First-principles data

* RhIrPt (I4mm, tetragonal): r2SCAN unit cell volume 259.2 Å³, number of formula units Z 6